Tl8NpS6 in R-3; r²SCAN+rVV10; net magnetic moment 0.00 μB per formula unit
RbKFeF5 in C2/m; PBE+U; magnetic moment per formula unit 0.00 μB
Fe1 Ni1 Pd1 Pt1 in P4/mmm; rSCAN (remark: another spin order may be lower); total spin moment per formula unit 4.75 μB
In2 Pd3 Sr1 in P6mm; r2SCAN meta-GGA; total magnetic moment 0.00 μB per formula unit
H1 Hf1 N1 in R-3m; r²SCAN+rVV10; total spin moment 0.00 μB per formula unit
Bi1 S3 Sc1 in Pnma; r2SCAN meta-GGA; magnetic moment 0.00 μB per formula unit
Co4Pd in Immm; DFT (PBE) (remark: another spin order may be lower); net moment per formula unit 7.17 μB
orthorhombic perovskite bismuth indate in Pna2_1; r²SCANh; magnetic moment 0.00 μB per formula unit